## TmBi2O4I in P4/mmm, temperature: 600 K
r2SCAN results
a-axis lattice thermal conductivity: 3.5 W m-1 K-1
lattice contribution to the b-axis thermal conductivity: 3.5 W m-1 K-1
c-axis phonon thermal conductivity kph: 0.74 W m-1 K-1

## CH5S in Cc
r²SCAN+rVV10 results
bandwidth of hyperbolic dispersion: 2.71 eV
mean imaginary part of the interband dielectric function from 800 to 2500 nm: 0.01

## Rh2AgZn9 in P4/mmm
r2SCAN results
worst-axis ρ0λ: 20.2 ×10⁻¹⁶ Ω m²

## TiNb6Rh in Cmmm
r2SCAN results
unscreened free-electron (Drude) plasma energy: 5.24 eV
unscreened plasma energy (minimum over polarisation directions): 4.64 eV
lowest plasmon energy: 10.70 eV
negative of the ratio of the real to the imaginary part of the permittivity at 633 nm: 0.39
total solar absorptance of an opaque surface: 30 %
visible light transmittance of a 10 nm film: 16 %

## Co2RhSi in Pnma
r2SCAN results
heat of formation: -0.39 eV/atom

## ordered In0.5Al0.5Sb in P-4m2
r²SCAN+rVV10 results
principal EFG component Vzz at the In site: -1.79 ×10²¹ V/m²
EFG asymmetry parameter η at the In site: 0.00
unsigned quadrupole coupling constant (QCC) of In: 33.4 MHz
highest NQR transition frequency for In: 5.57 MHz
principal EFG component Vzz at the Al site: 0.42 ×10²¹ V/m²
EFG asymmetry parameter η at the Al site: 0.00

## ordered ZnS0.5Te0.5 in P3m1, +1.5% axial strain in the [0001] direction
PBEsol results
atomic volume: 23.6 A^3/atom

## AgCrTe4 in P2/m
r²SCAN+rVV10 results
single-crystal elastic constant C11: 55.0 GPa
single-crystal elastic constant C12: 23.7 GPa
single-crystal elastic constant C13: 17.0 GPa
single-crystal elastic constant C22: 91.8 GPa
single-crystal elastic constant C23: 23.3 GPa
single-crystal elastic constant C33: 58.1 GPa

## Sr3ScP3 in P21/c, Mg_Sc
HSE06 results
remark: further charges may be stable
trap level Et − Ev (3+/−): 0.46 eV
trap depth Ec − Et (3+/−): 1.89 eV

## K2NbBr6 (dipotassium hexabromoniobate) in P21/c
HSE06 results
theoretical lowest direct bandgap: 1.45 eV

## AgNbO3/BiSc0.75Ga0.25O3 heterojunction (substrate: SrTiO3(001))
a dielectric-dependent hybrid + SOC results
VBO (AgNbO3 relative to BiSc0.75Ga0.25O3): -0.017 eV
theoretical band gap of AgNbO3: 2.178 eV
theoretical band gap of BiSc0.75Ga0.25O3: 3.510 eV

## NiPt5Sb in P4/mmm
r2SCAN results
partial DOS of Ni 3d states at EF per eV and Ni atom: 0.94
partial DOS of Pt 5d states at EF per eV and Pt atom: 0.50
partial DOS of Sb 5s states at EF per eV and Sb atom: 0.049
partial DOS of Sb 5p states at EF per eV and Sb atom: 0.26

## Si20H46N2O2Zn2 in P-1
r²SCAN+D3(BJ) results
heat of formation: -0.11 eV/atom

## ThMn2Ge2 in I4/mmm
r2SCAN results
principal EFG component Vzz at the Th site: 1.85 ×10²¹ V/m²
EFG asymmetry parameter η at the Th site: 0.00
unsigned quadrupole coupling constant (QCC) of Th: 139 MHz
highest NQR transition frequency for Th: 41.7 MHz
principal EFG component Vzz at the Mn site: -1.19 ×10²¹ V/m²
EFG asymmetry parameter η at the Mn site: 0.00

## Ti5Au2C3 in R-3m
r2SCAN results
average Bader volume per Ti atom: 9.0 Å³
average Bader volume per Au atom: 23.7 Å³
average Bader volume per C atom: 12.9 Å³

## V2CoAl in I4/mmm
r2SCAN results
density of states at the Fermi energy: 0.63 per eV per atom